Task: estimate the vdW-DF-cx result for AlK3F6 (space group I4/mmm).
Answer: unit cell volume (20 atoms) 335.1 Å³ and volume per atom 16.76 Å³

Task: estimate the vdW-DF-cx result for ordered SnS0.6Te0.4 (space group R-3m).
Answer: unit cell volume (hexagonal axes) 823.9 Å³ and number of atoms in the cell 30

Q: What does HSE06 hybrid DFT give for ordered Ag5Si0.5Ge0.5 (space group Imm2)?
A: The unit cell volume (24 atoms) is 416.6 Å³.

Task: estimate the r2SCAN meta-GGA result for BePd2Li2 (space group R-3m).
Answer: unit cell volume (hexagonal axes, 15 atoms) 184.8 Å³

Task: estimate the r2SCAN meta-GGA result for CuV7 (space group I4/mmm).
Answer: unit cell volume (16 atoms) 209.5 Å³

Task: estimate the DFT (PBEsol) result for Zr3TiBi2P2 (space group P3m1).
Answer: unit cell volume 164.3 Å³ and number of atoms in the cell 8

Q: What does r2SCAN meta-GGA give for PbHgSe2 (space group P-4m2)?
A: The unit cell volume is 138.1 Å³ and the number of formula units Z is 1.

Q: What does r2SCAN+rVV10 give for PbICl (space group Pnma)?
A: The unit cell volume (12 atoms) is 361.7 Å³.